Q: What does HSE06 hybrid DFT give for O₃ScY (Imma, no. 74)?
A: The unit cell volume (20 atoms) is 249.2 Å³.

Task: estimate the PET-OMat-S (machine-learned potential) result for MnRh₄Ta₃ (I4/mmm, no. 139).
Answer: unit cell volume (16 atoms) 244.6 Å³

Q: What does r2SCAN+rVV10 give for Cl₆HPuRb₂ (P1̄, no. 2)?
A: The unit cell volume (10 atoms) is 291.2 Å³.

Q: What does DFT (PBEsol) give for Pt₁₄TiV (Imm2, no. 44)?
A: The cell volume V (Z = 2) is 476.7 Å³.

Task: estimate the MACE-MPA-0 (machine-learned potential) result for InNa₃ (I4/mmm, no. 139) (remark: doubtful: it relaxed to a cell whose proportions differ from the given one's by over 8%).
Answer: unit-cell volume 241.2 Å³ and number of formula units Z 2

Task: estimate the r2SCAN+rVV10 result for GeSeTe (P2₁/m, no. 11).
Answer: unit-cell volume 161.4 Å³, number of atoms in the cell 6 and volume per atom 26.90 Å³

Q: What does r2SCAN meta-GGA give for Ba3Bi2O7 (I4/mmm)?
A: The unit-cell volume (24 atoms) is 424.3 Å³.

Task: estimate the B3LYP result for LiCu15InB15S32 (P1).
Answer: volume of the conventional unit cell (Z = 1) 975.4 Å³ and volume per atom 15.24 Å³